compound & symmetry & functional & remark & result \\
\hline
ZrHfO4 & P4/mmm & DFT-PBE & - & unit cell volume 65.61 Å³; number of atoms in the cell 6 \\
Pb2HgO2I2 & C2/m & r2SCAN+rVV10 & - & unit cell volume (14 atoms) 358.5 Å³ \\
EuMn$_2$Sb$_2$ & P3m1 & DFT-PBEsol & doubtful & unit cell volume 122.3 Å³; number of formula units Z 1 \\
YMnFeO4 & P21/c & DFT-r2SCAN & - & unit cell volume (Z = 4) 352.8 Å³; volume per atom 12.60 Å³ \\